Calculated properties

r2SCAN meta-GGA predicts that Sr2Ni3IrGe4 (P-4m2) has a stiffness matrix element C11 of 158 GPa, a stiffness matrix element C13 of 80.7 GPa, a stiffness matrix element C33 of 139 GPa and a stiffness matrix element C44 of 70.9 GPa.
r2SCAN meta-GGA gives Zn2GeSiAs4 (I-42m) (at 600 K) an intragranular κ_lat along the a axis (grain size 100 nm) of 5.7 W m⁻¹ K⁻¹, a lattice thermal conductivity κ_L of an individual 100 nm crystallite along the b axis of 5.7 W m⁻¹ K⁻¹ and a κ_L ∥ c (within one 100 nm grain) of 4.2 W m⁻¹ K⁻¹.
r2SCAN shifted to the HSE06 gap gives Bi3In5S12 (C2/m) a long-wavelength refractive index of 2.94, an electronic contribution to the dielectric constant of 8.66, a n(589 nm) of 3.31, an optical birefringence (λ → ∞) of 0.072, a birefringence at a wavelength of 589 nm of 0.115 and a photon energy at which the direct absorption coefficient reaches 1 μm⁻¹ of 2.40 eV.
r2SCAN+rVV10 gives Na2UO4 (P4/mmm) a modulus of elasticity in shear of 20 GPa and an E-modulus of 52 GPa.
r2SCAN meta-GGA predicts that MoRh2 (Pnma) has a L* (CIELAB colour) of 86, a CIELAB red-green coordinate a* of -1, a CIELAB yellow-blue coordinate b* of 0.00 and a C* (CIELAB color) of 1.
r2SCAN+rVV10 with HSE06 band edges predicts that tetragonal AcOBr(001) on top of tetragonal FeGa3(001) has a valence band step from FeGa3 to AcOBr of -2.80 eV and a conduction band step from FeGa3 to AcOBr of 1.47 eV.
PET-OMAD-S (machine-learned potential) gives LaPt2Sn (R-3m) (remark: without LO-TO splitting) a maximum zone-center phonon frequency (no LO-TO splitting) of 179 1/cm.
HSE06 hybrid DFT gives Cd6MgTe7 (R3m) a calculated minimum direct energy gap of 1.679 eV.
PET-OMat-S (machine-learned potential) predicts that Cu2B2Te3S (C2) (remark: without LO-TO splitting) has a maximum zone-center phonon frequency (no LO-TO splitting) of 568 1/cm.
HSE06 hybrid DFT gives C12H14N4S2 (P-1) a calculated minimum direct band gap of 3.90 eV and a calculated E_g^SOC of 3.82 eV.
r2SCAN meta-GGA predicts that Sr3InGaSi2 (Imm2) has a resistivity × MFP, worst axis of 298 ×10⁻¹⁶ Ω m².
vdW-DF2 predicts that osbornite (TiN) has an elastic stiffness c33 of 493 GPa, an elastic stiffness c44 of 152 GPa and an elastic stiffness c66 of 152 GPa. Experiment gives it a C44 of 170 GPa (cubic).
r2SCAN+rVV10 gives the (123) surface of Be2GeSiP4 (I-4) (remark: may be polar) a surface energy per unit area of 1.50 J m-2.
G0W0 with spin-orbit coupling gives Sn2NbAsP6O24 (R3) a calculated VBM–CBM gap of 6.11 eV.
r2SCAN+rVV10 predicts that CsGd2Ag3Te5 (Cmcm) has an a-axis electron effective mass of 0.37 m₀, an electron m* (∥ b) of 12 m₀ and an electron mass parallel to the c-axis of 13 m₀.
r2SCAN+U predicts that TlTi2F7 (Cmmm) has a CBM effective mass of 6.30 m₀.
r2SCAN+rVV10 predicts that tetragonal FePd(100) on a tetragonal ZnGeP2(110) substrate has a shortest interatomic distance across the interface of 2.25 angstrom and a dipole potential step across the interface of -0.827 eV.
r2SCAN meta-GGA gives ScCoAsH (P4/nmm) an atomic volume of 12.1 Å^3/atom.
r2SCAN meta-GGA gives Li3Cu3Ag (P-6m2) a ρ_calc of 5.49 g cm⁻³, an E_compound − E_competing phases of 37 meV per atom, a crystal binding energy relative to isolated atoms of 2.80 eV per atom and a density of states at the Fermi level of 0.30 per eV per atom.
HSE06 hybrid DFT gives B_Si-P_Si in diamond cubic Si a binding energy E_b for Fermi energy at the valence band edge (positive if bound) of 0.31 eV, a binding energy E_b for Fermi energy at mid-gap (positive if bound) of 0.30 eV, a binding energy E_b for Fermi energy at the conduction band edge (positive if bound) of 0.31 eV and a binding energy E_b for neutral defects (positive if bound) of 1.45 eV.
r2SCAN meta-GGA predicts that BaAgScF6 (P-31c) has a stiffness matrix element C11 of 73.2 GPa, a stiffness matrix element C12 of 56.9 GPa, a stiffness matrix element C13 of 42.6 GPa, a stiffness matrix element C33 of 48.1 GPa, a stiffness matrix element C44 of 25.2 GPa and a stiffness matrix element C15 of 5.8 GPa.
r2SCAN+rVV10 predicts that Na7O3(OH) (P4/nmm) has an atomic volume of 13.4 Å^3/atom.
r2SCAN meta-GGA gives Y2Ni4Al5 (Fmmm) an average Y Bader charge of 1.68 e, an average Ni Bader charge of -2.28 e and an average Al Bader charge of 1.15 e.
r2SCAN with HSE06 band edges predicts that the point defect Va_H in KH3Se2O8 (P2_1/c) (site 4e at 0.23 0.57 0.5, in equilibrium with the phases into which the crystal would decompose) has a defect formation energy of the +1 charge state for E_F at the valence band edge of -0.48 eV, a defect formation energy of the 0 charge state for E_F at the valence band edge of 1.47 eV and a defect formation energy of the -1 charge state for E_F at the valence band edge of 3.10 eV.